First-principles data

| formula | symmetry | functional | bulk modulus [GPa] |
|---|---|---|---|
| W4ZnGeC2 | P-6m2 | PBEsol | 235 |
| Fe2Al | Pnma | r2SCAN | 143 |
| Co2GaAl | Fm-3m | r2SCAN | 178 |
| V2CoPd | P4/mmm | r2SCAN | 172 |
| TiGaSi | Cmcm | r2SCAN | 126 |
| Ni2RhSe6 | C2/m | r²SCAN+rVV10 | 63 |
| RhSn2 | Fm-3m | vdW-DF3-opt2 | 106 |
| ZrNbZn4 | F-43m | r2SCAN | 131 |
| Nb3Co | Pm-3n | PBEsol | 208 |
| Ba3OS2 | P-3m1 | r²SCAN+rVV10 | 53 |
| LaY3S6 | P21/m | r2SCAN | 75 |
| Ca2NiPd2 | Immm | r2SCAN | 78 |
| TiV2C2 | R-3m | r2SCAN | 237 |
| Sr3GeO5 | I4cm | r2SCAN | 82 |
| Sc3Co2Ru | P4/mmm | r2SCAN | 112 |
| CuVO3 | R3c | r2SCAN | 155 |